First-principles data

r2SCAN with spin-orbit coupling run on BaTl2Sb2 in P-6m2 finished: E_inv (r2SCAN, negative for inverted bands) = -1.02 eV